Simulation summary

crystal; space group; method; result
Ca1 O6 Sn1 Te1; P312, no. 149; DFT (r2SCAN); "volume of the conventional unit cell (9 atoms) 121.0 Å³; volume per atom 13.44 Å³"
C1 Hf6 N5; C2/m, no. 12; PET-OMAD-S (machine-learned potential); "unit cell volume (Z = 2) 276.3 Å³; volume per atom 11.51 Å³"
A15 V3Ir; -; DFT (LDA); conventional cell volume (8 atoms) 103.3 Å³
δ-NaAsSe2; -; vdW-DF-cx; conventional cell volume (Z = 16) 1655 Å³
Ca1 Ga1 N4 P1 Sr1; I-4, no. 82; hybrid DFT (HSE06); "cell volume (Z = 2) 206.1 Å³; volume per atom 12.88 Å³"
Au1 Ga1 O5 Pd2; P21/m, no. 11; DFT (r2SCAN); unit cell volume (72 atoms) 889.2 Å³
Ga2 H2 Sr1; P-3m1, no. 164; DFT-PBEsol; conventional cell volume (5 atoms) 75.06 Å³
cubic double perovskite Sr2MnWO6; Fm-3m, no. 225; hybrid DFT (HSE06); "cell volume V 520.3 Å³; number of formula units Z 4"
Cs3 Cu1 Rb2 Sb2; R-3m, no. 166; r²SCAN+D3(BJ)-ATM; "volume of the conventional unit cell (hexagonal axes) 989.5 Å³; number of atoms in the cell 24"
Bi4 Cs1 K1 Mg4 Na2; I4mm, no. 107; hybrid DFT (HSE06); "unit cell volume 827.8 Å³; number of formula units Z 2; volume per atom 34.49 Å³"
C2 Ca1 Cd1 O6; R-3, no. 148; DFT-PBEsol; "conventional cell volume (hexagonal axes) 355.1 Å³; number of atoms in the cell 30"
neodymium orthoniobate (NdNbO4); C2/c, no. 15; DFT (r2SCAN); "cell volume 321.8 Å³; number of atoms in the cell 24; volume per atom 13.41 Å³"
Al3 As3 Ga1 P1; Pmm2, no. 25; DFT (LDA); "cell volume 174.9 Å³; number of formula units Z 1"
N2 Nb1 Ta1; P4/mmm, no. 123; DFT-PBEsol; "cell volume V 41.96 Å³; number of formula units Z 1"
Ba1 Eu2 Hf1 O6; C2/m, no. 12; DFT (r2SCAN); "unit-cell volume (Z = 2) 382.4 Å³; volume per atom 19.12 Å³"
Bi2 O1 Y2; C2/m, no. 12; r²SCAN+rVV10; "unit-cell volume 511.4 Å³; number of atoms in the cell 20"
Y8CoCu3S4; Cm; MACE-MPA-0 (machine-learned potential); "cell volume V (Z = 2) 689.9 Å³; volume per atom 21.56 Å³"
Ga3 O6 Sc1; P1, no. 1; DFT (r2SCAN); "conventional cell volume (10 atoms) 105.9 Å³; volume per atom 10.59 Å³"
Mo1 Ti1; Cmmm, no. 65; WC; cell volume (4 atoms) 61.87 Å³
calcium monotelluride (CaTe); P63/mmc, no. 194; PET-OMat-S+D3(BJ) (machine-learned potential); "volume of the unit cell 126.2 Å³; number of atoms in the cell 4"
ordered Sn0.5Si2.5N4; Pm, no. 6; DFT (r2SCAN); conventional cell volume (14 atoms) 158.2 Å³
B2 rubidium iodide; -; PW91; "unit cell volume 89.83 Å³; number of formula units Z 1"
N1 O1 Sb1; P32, no. 145; DFT-PBEsol; "conventional cell volume 148.9 Å³; number of formula units Z 3"
C1 N3 Ta4; Pm, no. 6; HISS+SOC; "conventional cell volume 93.15 Å³; number of atoms in the cell 8"
beryllium telluride (BeTe); F-43m, no. 216; DFT-PBEsol; volume of the unit cell (Z = 4) 176.8 Å³
ordered Nb3Te0.5S0.5; Pm-3, no. 200; DFT-PBEsol; cell volume (8 atoms) 134.0 Å³
Be1 Si5 Sr1; Cmc21, no. 36; DFT (r2SCAN); "volume of the unit cell 529.2 Å³; number of formula units Z 4"
Fe1 Ni2 W7; Amm2, no. 38; PET-OMat-S (machine-learned potential); conventional cell volume (20 atoms) 292.9 Å³
KLaPt2O6; C2/m; r²SCAN+rVV10; "unit cell volume (Z = 2) 344.0 Å³; volume per atom 17.20 Å³"
rubidium bromide (RbBr); P63/mmc, no. 194; WC; conventional cell volume (Z = 2) 161.4 Å³
V6RhGa; Pm-3; DFT (LDA); "unit cell volume 102.5 Å³; number of formula units Z 1"
Ir3InB; R-3m; DFT (r2SCAN); "volume of the unit cell (hexagonal axes) 435.7 Å³; number of atoms in the cell 30"